Computed values

defect chalcopyrite CdGa2S4, elements: metals
functional: r2SCAN
E_form of the lowest-energy stoichiometric antisite pair: 0.75 eV

Fe4GaAl3 in Pmmm
functional: r2SCAN
E_form of the lowest-energy stoichiometric antisite pair: 0.01 eV

BaYCuS3 in Cmcm
functional: r2SCAN
E_form of the lowest-energy stoichiometric antisite pair: 2.67 eV

CuInHfSe3 in Cmcm, elements: metals
functional: r2SCAN+rVV10
E_form of the lowest-energy stoichiometric antisite pair: 2.04 eV

FeCo2Be in Fm-3m, elements: metals
functional: r2SCAN
E_form of the lowest-energy stoichiometric antisite pair: 0.04 eV

CuScS2 in Pnma
functional: r2SCAN
E_form of the lowest-energy stoichiometric antisite pair: 1.62 eV

MnAl in P-1, elements: metals
functional: r2SCAN
E_form of the lowest-energy stoichiometric antisite pair: 0.14 eV

MoNi5 in P-62m
functional: r2SCAN
E_form of the lowest-energy stoichiometric antisite pair: 0.17 eV

half-Heusler MgNiSb in F-43m
functional: r2SCAN
E_form of the lowest-energy stoichiometric antisite pair: 2.07 eV